First-principles data

r2SCAN+U+rVV10 predicts that FeTl5Cl8 (#216) has a principal component of the electric field gradient at the iron site of 0.005 ×10²¹ V/m² and an asymmetry parameter of the electric field gradient at Fe of 0.00. DFT (r2SCAN) predicts that Ga3Zr4Sc2N3 (#15) has a principal component of the electric field gradient at the scandium site of 1.02 ×10²¹ V/m², an asymmetry parameter of the electric field gradient at Sc of 0.06, a magnitude of the Sc quadrupole coupling constant of 5.41 MHz and a maximum scandium nuclear quadrupole resonance (NQR) frequency of 1.16 MHz. r2SCAN+U gives PuCaNaCl6 (#163) a principal component of the electric field gradient at the sodium site of 0.104 ×10²¹ V/m², an asymmetry parameter of the electric field gradient at Na of 0.45, a magnitude of the Na quadrupole coupling constant of 0.262 MHz, a maximum sodium nuclear quadrupole resonance (NQR) frequency of 0.135 MHz, a principal component of the electric field gradient at the calcium site of 0.73 ×10²¹ V/m² and an asymmetry parameter of the electric field gradient at Ca of 0.05. DFT (r2SCAN) gives Cu5Ga2S7 (C2) a principal component of the electric field gradient at the gallium site of 2.08 ×10²¹ V/m², an asymmetry parameter of the electric field gradient at Ga of 0.14, a magnitude of the Ga quadrupole coupling constant of 8.62 MHz and a maximum gallium nuclear quadrupole resonance (NQR) frequency of 4.32 MHz. DFT (r2SCAN) gives LaBa3Sb2O9 (#164) a principal component of the electric field gradient at the lanthanum site of -6.19 ×10²¹ V/m², an asymmetry parameter of the electric field gradient at La of 0.00, a magnitude of the La quadrupole coupling constant of 30.8 MHz, a maximum lanthanum nuclear quadrupole resonance (NQR) frequency of 6.61 MHz, a principal component of the electric field gradient at the antimony site of -6.35 ×10²¹ V/m² and an asymmetry parameter of the electric field gradient at Sb of 0.00. DFT (r2SCAN) gives CoSc3As2 (#62) a principal component of the electric field gradient at the cobalt site of -4.55 ×10²¹ V/m², an asymmetry parameter of the electric field gradient at Co of 0.71, a magnitude of the Co quadrupole coupling constant of 46.2 MHz and a maximum cobalt nuclear quadrupole resonance (NQR) frequency of 9.38 MHz. r2SCAN+rVV10 gives C6H8Cl2O4Pb2 (#14) a principal component of the electric field gradient at the lead site of 15.0 ×10²¹ V/m², an asymmetry parameter of the electric field gradient at Pb of 0.30, a principal component of the electric field gradient at the chlorine site of -2.78 ×10²¹ V/m², an asymmetry parameter of the electric field gradient at Cl of 0.52, a magnitude of the Cl quadrupole coupling constant of 5.50 MHz and a maximum chlorine nuclear quadrupole resonance (NQR) frequency of 2.87 MHz. DFT (r2SCAN) gives Pt6PdRh5 (#71) a principal component of the electric field gradient at the palladium site of -0.65 ×10²¹ V/m², an asymmetry parameter of the electric field gradient at Pd of 0.69, a magnitude of the Pd quadrupole coupling constant of 10.4 MHz and a maximum palladium nuclear quadrupole resonance (NQR) frequency of 2.90 MHz. r2SCAN+U predicts that V6MgO15 (#8) has a principal component of the electric field gradient at the magnesium site of -1.04 ×10²¹ V/m², an asymmetry parameter of the electric field gradient at Mg of 0.71, a magnitude of the Mg quadrupole coupling constant of 5.02 MHz and a maximum magnesium nuclear quadrupole resonance (NQR) frequency of 1.39 MHz. DFT (r2SCAN) gives trigonal Cr5S6 a principal component of the electric field gradient at the sulfur site of -3.22 ×10²¹ V/m², an asymmetry parameter of the electric field gradient at S of 0.28, a magnitude of the S quadrupole coupling constant of 5.41 MHz and a maximum sulfur nuclear quadrupole resonance (NQR) frequency of 2.74 MHz. DFT (r2SCAN) predicts that Sr2Rh2Cu15 (R-3m) has a principal component of the electric field gradient at the strontium site of -0.28 ×10²¹ V/m², an asymmetry parameter of the electric field gradient at Sr of 0.00, a magnitude of the Sr quadrupole coupling constant of 2.06 MHz, a maximum strontium nuclear quadrupole resonance (NQR) frequency of 0.343 MHz, a principal component of the electric field gradient at the rhodium site of 3.15 ×10²¹ V/m² and an asymmetry parameter of the electric field gradient at Rh of 0.00. r2SCAN+rVV10 gives C13H11BrN2O (#2) a principal component of the electric field gradient at the oxygen site of 13.3 ×10²¹ V/m², an asymmetry parameter of the electric field gradient at O of 0.43, a magnitude of the O quadrupole coupling constant of 8.24 MHz, a maximum oxygen nuclear quadrupole resonance (NQR) frequency of 2.39 MHz, a principal component of the electric field gradient at the bromine site of 74.4 ×10²¹ V/m² and an asymmetry parameter of the electric field gradient at Br of 0.04. r2SCAN+rVV10 gives CrCuCs2Se4 (#70) a principal component of the electric field gradient at the cesium site of -1.34 ×10²¹ V/m², an asymmetry parameter of the electric field gradient at Cs of 0.79, a magnitude of the Cs quadrupole coupling constant of 0.111 MHz, a maximum cesium nuclear quadrupole resonance (NQR) frequency of 0.022 MHz, a principal component of the electric field gradient at the copper site of -2.61 ×10²¹ V/m² and an asymmetry parameter of the electric field gradient at Cu of 0.03. DFT (r2SCAN) predicts that Sc2C (#166) has a principal component of the electric field gradient at the scandium site of -0.06 ×10²¹ V/m², an asymmetry parameter of the electric field gradient at Sc of 0.00, a magnitude of the Sc quadrupole coupling constant of 0.324 MHz, a maximum scandium nuclear quadrupole resonance (NQR) frequency of 0.069 MHz, a principal component of the electric field gradient at the carbon site of 0.78 ×10²¹ V/m² and an asymmetry parameter of the electric field gradient at C of 0.00. r2SCAN+rVV10 predicts that SnRhS4 (#12) has a principal component of the electric field gradient at the rhodium site of -5.38 ×10²¹ V/m², an asymmetry parameter of the electric field gradient at Rh of 0.02, a principal component of the electric field gradient at the tin site of -5.84 ×10²¹ V/m² and an asymmetry parameter of the electric field gradient at Sn of 0.94. DFT (r2SCAN) gives InCu2 (#227) a principal component of the electric field gradient at the copper site of -6.74 ×10²¹ V/m², an asymmetry parameter of the electric field gradient at Cu of 0.00, a magnitude of the Cu quadrupole coupling constant of 35.9 MHz, a maximum copper nuclear quadrupole resonance (NQR) frequency of 17.9 MHz and a principal component of the electric field gradient at the indium site of 0.00 ×10²¹ V/m². DFT (r2SCAN) gives MgAg3F6 (#14) a principal component of the electric field gradient at the magnesium site of -1.07 ×10²¹ V/m², an asymmetry parameter of the electric field gradient at Mg of 0.04, a magnitude of the Mg quadrupole coupling constant of 5.14 MHz and a maximum magnesium nuclear quadrupole resonance (NQR) frequency of 1.54 MHz. DFT (r2SCAN) gives PtPdLa2Ge4 (#38) a principal component of the electric field gradient at the palladium site of -2.06 ×10²¹ V/m², an asymmetry parameter of the electric field gradient at Pd of 0.12, a magnitude of the Pd quadrupole coupling constant of 32.9 MHz and a maximum palladium nuclear quadrupole resonance (NQR) frequency of 9.85 MHz. r2SCAN+U gives MnCuLa2Sr2O8 (#47) a principal component of the electric field gradient at the strontium site of -4.87 ×10²¹ V/m², an asymmetry parameter of the electric field gradient at Sr of 0.00, a magnitude of the Sr quadrupole coupling constant of 35.9 MHz, a maximum strontium nuclear quadrupole resonance (NQR) frequency of 5.99 MHz, a principal component of the electric field gradient at the lanthanum site of -11.4 ×10²¹ V/m² and an asymmetry parameter of the electric field gradient at La of 0.02. DFT (r2SCAN) gives InRhLa2 (#63) a principal component of the electric field gradient at the lanthanum site of -6.43 ×10²¹ V/m², an asymmetry parameter of the electric field gradient at La of 0.79, a magnitude of the La quadrupole coupling constant of 32.0 MHz, a maximum lanthanum nuclear quadrupole resonance (NQR) frequency of 6.40 MHz, a principal component of the electric field gradient at the rhodium site of -21.3 ×10²¹ V/m² and an asymmetry parameter of the electric field gradient at Rh of 0.04. r2SCAN+U+rVV10 predicts that RbAgMnCl5 (C2/c) has a principal component of the electric field gradient at the rubidium site of 2.64 ×10²¹ V/m², an asymmetry parameter of the electric field gradient at Rb of 0.34, a magnitude of the Rb quadrupole coupling constant of 8.51 MHz, a maximum rubidium nuclear quadrupole resonance (NQR) frequency of 4.34 MHz, a principal component of the electric field gradient at the silver site of -6.21 ×10²¹ V/m² and an asymmetry parameter of the electric field gradient at Ag of 0.81. DFT (r2SCAN) gives Bi2MoZr6 (#189) a principal component of the electric field gradient at the molybdenum site of 4.07 ×10²¹ V/m², an asymmetry parameter of the electric field gradient at Mo of 0.00, a magnitude of the Mo quadrupole coupling constant of 2.17 MHz, a maximum molybdenum nuclear quadrupole resonance (NQR) frequency of 0.650 MHz, a principal component of the electric field gradient at the bismuth site of 2.35 ×10²¹ V/m² and an asymmetry parameter of the electric field gradient at Bi of 0.00. r2SCAN+rVV10 gives Sn2BaSb2 (#139) a principal component of the electric field gradient at the antimony site of -23.8 ×10²¹ V/m², an asymmetry parameter of the electric field gradient at Sb of 0.00, a magnitude of the Sb quadrupole coupling constant of 313 MHz and a maximum antimony nuclear quadrupole resonance (NQR) frequency of 93.8 MHz. DFT (r2SCAN) gives Ni4MgLa2As3 (#115) a principal component of the electric field gradient at the lanthanum site of 6.60 ×10²¹ V/m², an asymmetry parameter of the electric field gradient at La of 0.74, a magnitude of the La quadrupole coupling constant of 32.9 MHz, a maximum lanthanum nuclear quadrupole resonance (NQR) frequency of 6.64 MHz, a principal component of the electric field gradient at the magnesium site of -0.48 ×10²¹ V/m² and an asymmetry parameter of the electric field gradient at Mg of 0.00. DFT (r2SCAN) predicts that Ru2AlP (P4/mmm) has a principal component of the electric field gradient at the ruthenium site of 0.58 ×10²¹ V/m², an asymmetry parameter of the electric field gradient at Ru of 0.00, a magnitude of the Ru quadrupole coupling constant of 6.40 MHz, a maximum ruthenium nuclear quadrupole resonance (NQR) frequency of 1.92 MHz, a principal component of the electric field gradient at the aluminum site of 0.66 ×10²¹ V/m² and an asymmetry parameter of the electric field gradient at Al of 0.00. DFT (r2SCAN) gives Sn5Ca (#71) a principal component of the electric field gradient at the calcium site of 1.30 ×10²¹ V/m², an asymmetry parameter of the electric field gradient at Ca of 0.71, a magnitude of the Ca quadrupole coupling constant of 1.28 MHz and a maximum calcium nuclear quadrupole resonance (NQR) frequency of 0.259 MHz. DFT (r2SCAN) gives Rh2CoFe (#119) a principal component of the electric field gradient at the iron site of -0.57 ×10²¹ V/m², an asymmetry parameter of the electric field gradient at Fe of 0.00, a principal component of the electric field gradient at the cobalt site of -3.32 ×10²¹ V/m², an asymmetry parameter of the electric field gradient at Co of 0.00, a magnitude of the Co quadrupole coupling constant of 33.7 MHz and a maximum cobalt nuclear quadrupole resonance (NQR) frequency of 7.22 MHz. DFT (r2SCAN) predicts that InBi2AgS5 (#36) has a principal component of the electric field gradient at the silver site of 2.47 ×10²¹ V/m², an asymmetry parameter of the electric field gradient at Ag of 0.86, a principal component of the electric field gradient at the indium site of 4.50 ×10²¹ V/m², an asymmetry parameter of the electric field gradient at In of 0.21, a magnitude of the In quadrupole coupling constant of 84.0 MHz and a maximum indium nuclear quadrupole resonance (NQR) frequency of 13.9 MHz. DFT (r2SCAN) gives RaPd(IO3)4 (P1) a principal component of the electric field gradient at the radium site of 23.6 ×10²¹ V/m² and an asymmetry parameter of the electric field gradient at Ra of 0.97. r2SCAN+rVV10 gives USCl9 (#19) a principal component of the electric field gradient at the sulfur site of -16.0 ×10²¹ V/m², an asymmetry parameter of the electric field gradient at S of 0.00, a magnitude of the S quadrupole coupling constant of 26.9 MHz and a maximum sulfur nuclear quadrupole resonance (NQR) frequency of 13.4 MHz. r2SCAN+rVV10 predicts that La2BaSe4 (#63) has a principal component of the electric field gradient at the barium site of 7.60 ×10²¹ V/m², an asymmetry parameter of the electric field gradient at Ba of 0.32, a magnitude of the Ba quadrupole coupling constant of 43.4 MHz, a maximum barium nuclear quadrupole resonance (NQR) frequency of 22.0 MHz, a principal component of the electric field gradient at the lanthanum site of -6.28 ×10²¹ V/m² and an asymmetry parameter of the electric field gradient at La of 0.49. DFT (r2SCAN) predicts that ordered PtIn0.5Al0.5 (#194) has a principal component of the electric field gradient at the indium site of 3.94 ×10²¹ V/m², an asymmetry parameter of the electric field gradient at In of 0.00, a magnitude of the In quadrupole coupling constant of 73.6 MHz, a maximum indium nuclear quadrupole resonance (NQR) frequency of 12.3 MHz, a principal component of the electric field gradient at the aluminum site of 4.07 ×10²¹ V/m² and an asymmetry parameter of the electric field gradient at Al of 0.00.